Calculated properties

Al2TaHf (space group Cmmm, orthorhombic) / PET-OMAD-S (machine-learned potential) / lowest optical phonon at the zone centre (negative if imaginary) 62.96 cm⁻¹ / mean linear thermal expansion coefficient at 300 K 8.781 10⁻⁶/K / mean Grüneisen parameter at 300 K 1.560 / heat capacity at constant pressure at 300 K 92.84 J/(mol K) / entropy at 298.15 K 122.00 J/(mol K)
Ni8Ru (space group I4/mmm, tetragonal) / PBEsol+DMFT / electronic heat capacity coefficient γ 86.733 mJ/(mol K²)